Y3AlN4 in R3m
functional: BLYP
unit-cell volume (hexagonal axes): 407.6 Å³
number of formula units Z: 3

CaCeCuS4 in P21/m
functional: r²SCAN
cell volume V: 287.3 Å³
number of atoms in the cell: 14